DFT results

Q: What does PBEsol give for SnOsS (Pmn2₁, no. 31)?
A: The unit cell volume (Z = 2) is 107.0 Å³ and the volume per atom is 17.84 Å³.

Q: What does r2SCAN give for YAgAu2 (Pmmn)?
A: The unit cell volume (Z = 2) is 160.1 Å³.

Q: What does r2SCAN give for TiRuGe (P4/nmm, no. 129)?
A: The unit cell volume (Z = 2) is 96.70 Å³ and the volume per atom is 16.12 Å³.

Task: estimate the bond-order (force field) result for Cd5SeTe4 (R3m).
Answer: unit cell volume (hexagonal axes) 979.9 Å³ and number of formula units Z 3

Q: What does PBE give for CeB₅C (P4mm, no. 99)?
A: The unit-cell volume is 66.74 Å³ and the number of atoms in the cell is 7.

Q: What does PBEsol give for Y₂PoTe (P4/mmm, no. 123)?
A: The unit-cell volume (4 atoms) is 117.3 Å³.

Q: What does PBEsol give for Ru4IrNiAl4 (P4mm)?
A: The cell volume (Z = 1) is 129.8 Å³ and the volume per atom is 12.98 Å³.

Task: estimate the PBEsol result for YAlSe₃ (R-3c, no. 167).
Answer: cell volume V (hexagonal axes, Z = 6) 668.4 Å³ and volume per atom 22.28 Å³

Task: estimate the LDA result for TiMoS2Te2 (P-6m2).
Answer: volume of the unit cell (Z = 1) 122.1 Å³ and volume per atom 20.34 Å³

Q: What does PET-MAD-S 1.6 (machine-learned potential) give for Fr₂NaGaCl₆ (Fm-3m, no. 225)?
A: The cell volume is 1127 Å³ and the number of atoms in the cell is 40.

Task: estimate the r2SCAN result for ZrPS (P4/nmm, no. 129).
Answer: unit-cell volume 102.1 Å³ and number of atoms in the cell 6

Task: estimate the r2SCAN result for SrMgAu₂Si₂ (P-3m1, no. 164).
Answer: unit-cell volume (6 atoms) 121.8 Å³